Simulation summary

| compound | functional | absolute RPA energy difference relative to the ZrBeSi-type structure [meV/atom] |
|---|---|---|
| half-Heusler yttrium platinum antimonide | derived from the RPA on a second structure type (on r2SCAN's orbitals) | 147 |